DFT results

r²SCAN gives monoclinic ordered Si0.5Sn0.5 (space group Cm) a unit cell volume of 322.6 Å³ and a number of atoms in the cell of 12.
r²SCAN gives YbAu3 (space group Pmmn) a unit cell volume (8 atoms) of 157.0 Å³.
PET-OMat-S (machine-learned potential) gives MnCrCo2Ge2 (space group C2/m) a unit cell volume of 148.1 Å³, a number of atoms in the cell of 12 and a volume per atom of 12.35 Å³.
PET-OMAD-S (machine-learned potential) predicts that trigonal Al3PAsSb (space group P3m1) has a unit cell volume of 143.5 Å³, a number of formula units Z of 1 and a volume per atom of 23.92 Å³.
r²SCAN gives orthorhombic arsenic(III) oxide (As2O3) (space group Pnn2) a unit cell volume of 336.2 Å³, a number of formula units Z of 4 and a volume per atom of 16.81 Å³.
r²SCAN gives fcc palladium a unit cell volume (4 atoms) of 59.94 Å³.
r²SCAN gives rhombohedral ordered In0.6Al0.4P (space group R3m) a unit cell volume (hexagonal axes, 30 atoms) of 706.3 Å³.
GGA-PBEsol gives Ti2InC MAX phase a unit cell volume of 117.4 Å³ and a number of atoms in the cell of 8.
MACE-MPA-0 (machine-learned potential) gives trigonal ordered Sc0.5Ga0.5N (space group P3m1) a unit cell volume (4 atoms) of 52.35 Å³.
optB88-vdW gives NaLiTaNbO6 (space group C2) a unit cell volume (20 atoms) of 261.2 Å³.
PET-OMat-S (machine-learned potential) predicts that orthorhombic MgCu2GeTe4 (space group Fmm2) has a unit cell volume of 932.9 Å³, a number of atoms in the cell of 32 and a volume per atom of 29.15 Å³.
MS2 gives HfAu2 (space group I4/mmm) a unit cell volume of 106.9 Å³ and a number of atoms in the cell of 6.
HSE gives orthorhombic CdAlCl5 (space group Immm) a unit cell volume of 349.7 Å³ and a number of atoms in the cell of 14.
r²SCAN predicts that cubic RbCs2P (space group Fm-3m) has a unit cell volume (Z = 4) of 637.8 Å³ and a volume per atom of 39.86 Å³.
LDA gives Sc2Ge2Se5 (space group P-3m1) a unit cell volume of 199.5 Å³ and a number of atoms in the cell of 9.
GGA-PBEsol gives rhombohedral Al5P2Sb3 (space group R3m) a unit cell volume (hexagonal axes) of 763.8 Å³ and a number of formula units Z of 3.
r²SCAN predicts that hexagonal Zr4GaSiC2 (space group P-6m2) has a unit cell volume (8 atoms) of 132.9 Å³ and a volume per atom of 16.61 Å³.
r²SCAN predicts that monoclinic MnIrZn4 (space group C2/m) has a unit cell volume of 164.6 Å³ and a number of atoms in the cell of 12.
PBEsol+U gives rhombohedral TlInV2O6 (space group R3) a unit cell volume (hexagonal axes) of 667.0 Å³, a number of formula units Z of 3 and a volume per atom of 22.23 Å³.
r2SCAN+U predicts that tetragonal Fr3MoF7 (space group P4/mbm) has a unit cell volume of 488.4 Å³ and a number of atoms in the cell of 22.
r²SCAN predicts that cubic Nb3W5 (space group Im-3m) has a unit cell volume (16 atoms) of 264.5 Å³.
GGA-PBE gives trigonal titania (TiO2) (space group P3121) a unit cell volume of 180.8 Å³ and a number of formula units Z of 3.
SevenNet-0 (machine-learned potential) gives AgLi2N (space group P4/mmm) a unit cell volume (Z = 1) of 66.83 Å³ and a volume per atom of 16.71 Å³.
PET-OMAD-S (machine-learned potential) predicts that rhombohedral CuGe4Se3Te2 (space group R3m) has a unit cell volume (hexagonal axes, 30 atoms) of 653.4 Å³.
GGA-PBEsol predicts that Sr2Zn3Al5 (space group P-4m2) has a unit cell volume (Z = 1) of 205.4 Å³.
PW91 gives rock-salt barium selenide (space group Fm-3m) a unit cell volume of 295.7 Å³, a number of atoms in the cell of 8 and a volume per atom of 36.97 Å³.
r²SCAN gives tetragonal LiRhSn4 (space group I4/mcm) a unit cell volume (Z = 4) of 502.8 Å³.
MS2 predicts that ScAgZn2 (space group F-43m) has a unit cell volume (Z = 4) of 262.4 Å³ and a volume per atom of 16.40 Å³.
MACE-MPA-0 (machine-learned potential) gives TiNiIn (space group P-62m) a unit cell volume (9 atoms) of 144.9 Å³ and a volume per atom of 16.10 Å³.
rev-vdW-DF2 predicts that VPtSe2Te2 (space group P3m1) has a unit cell volume of 140.0 Å³ and a number of formula units Z of 1.
SevenNet-0+D3(BJ) (machine-learned potential) predicts that triclinic AsNbO4 (space group P-1) has a unit cell volume (12 atoms) of 163.4 Å³.
r²SCAN gives cubic CuMn2Se2S2 (space group F-43m) a unit cell volume (56 atoms) of 1055 Å³.